Q: What does PBE0 give for tetragonal Rb2SrTa2O7 (I4/mmm, No. 139)?
A: The total magnetic moment is 0.00 μB per formula unit.

Q: What does r²SCAN give for orthorhombic Sc4RhCu3 (Pmmm, No. 47)?
A: The net moment per formula unit is 0.00 μB.

Q: What does r²SCAN give for orthorhombic Hf(CN2)2 (Pbcn, No. 60)?
A: The total spin moment per formula unit is 0.00 μB.

Q: What does r²SCAN give for orthorhombic PdPt2AuO6 (Cmmm, No. 65)?
A: The magnetic moment per formula unit is 0.00 μB.

Task: estimate the PBE result for Ga2AlS3Cl3 (Pmn21).
Answer: magnetic moment per formula unit 0.00 μB

Q: What does PBE give for trigonal TiNbFe4 (P3m1, No. 156)?
A: The total magnetic moment per formula unit is 0.00 μB.

Task: estimate the r²SCAN result for cubic U3Pt3Sn4 (I-43d, No. 220).
Answer: magnetic moment per formula unit 0.00 μB

Task: estimate the PBEsol result for FeCoPdCu (Pmmm) (remark: another spin order may be lower).
Answer: magnetic moment 4.88 μB/formula unit

Task: estimate the r²SCAN result for monoclinic Ca2CuAu2 (C2/c, No. 15).
Answer: total magnetic moment 0.00 μB/formula unit

Q: What does r²SCAN give for LaZrO2N (Pnma)?
A: The magnetic moment is 0.00 μB/formula unit.

Task: estimate the r²SCAN result for monoclinic Sc6Ti2O13 (Cm, No. 8).
Answer: total spin moment 0.00 μB per formula unit

Task: estimate the r²SCAN result for orthorhombic Mn2CoPt2Cu3 (Amm2, No. 38) (remark: another spin order may be lower).
Answer: net moment m per formula unit 10.66 Bohr magnetons

Q: What does PBEsol+SOC give for rhombohedral TiScBr6 (R-3, No. 148) (remark: another spin order may be lower)?
A: The net moment m per formula unit is 1.00 Bohr magnetons.

Q: What does r²SCAN give for monoclinic HfTi2CrC4 (C2/m, No. 12) (remark: another spin order may be lower)?
A: The net moment m per formula unit is 1.85 Bohr magnetons.

Q: What does r2SCAN+rVV10 give for monoclinic As2Te3 (P2_1/c, No. 14)?
A: The net moment is 0.00 μB/formula unit.

Q: What does PBEsol give for tetragonal Fe2PtPdNi4 (P4/mmm, No. 123) (remark: another spin order may be lower)?
A: The net moment is 9.37 μB/formula unit.

Q: What does r2SCAN+U give for tetragonal MnTaO3F (P4_1, No. 76)?
A: The magnetic moment is 0.00 μB/formula unit.

Task: estimate the r²SCAN result for beta-Ti3Au (Pm-3n, No. 223).
Answer: net moment m per formula unit 0.00 Bohr magnetons

Task: estimate the r2SCAN+rVV10 result for monoclinic Cs5Bi3B2S10 (P2/m, No. 10).
Answer: total magnetic moment 0.00 μB/formula unit

Q: What does r²SCAN give for monoclinic U2NpHfN4 (P2/m, No. 10)?
A: The net moment is 0.00 μB/formula unit.

Task: estimate the r2SCAN+rVV10 result for Cr3RhN (Pm-3m).
Answer: total spin moment per formula unit 0.00 μB

Q: What does BLYP give for CoAu5 (Cmmm) (remark: not the ground state)?
A: The magnetic moment is 1.77 μB/formula unit.

Q: What does r2SCAN+rVV10 give for RbRh2P2 (P4/nmm)?
A: The magnetic moment is 0.00 μB/formula unit.

Q: What does r²SCAN give for orthorhombic ScMg2Pt (Cmcm, No. 63)?
A: The magnetic moment per formula unit is 0.00 μB.

Task: estimate the r²SCAN result for orthorhombic FeRh5Ir6 (Immm, No. 71).
Answer: net magnetic moment 0.00 μB per formula unit

Q: What does r²SCAN give for orthorhombic FeCo3B4 (Pmm2, No. 25)?
A: The magnetic moment is 0.22 μB per formula unit.

Task: estimate the r²SCAN result for monoclinic AlSi3C3N (Pm, No. 6).
Answer: net moment m per formula unit 0.00 Bohr magnetons

Task: estimate the r2SCAN+rVV10 result for triclinic Te4Se5 (P1, No. 1).
Answer: total magnetic moment 0.00 μB per formula unit

Q: What does r2SCAN+U+rVV10 give for MnSiTeO6 (P312)?
A: The magnetic moment is 0.00 μB per formula unit.

Task: estimate the r²SCAN result for monoclinic NaEuPO4 (C2/m, No. 12) (remark: the magnetic order is undecided).
Answer: net magnetic moment 7.0 μB per formula unit

Task: estimate the PBE result for orthorhombic MnFe2Cu2In (Cmc2_1, No. 36) (remark: another spin order may be lower).
Answer: magnetic moment per formula unit 8.29 μB

Task: estimate the r²SCAN result for monoclinic TlCo2O4 (P2_1/m, No. 11) (remark: the magnetic order is undecided).
Answer: net moment m per formula unit 0.00 Bohr magnetons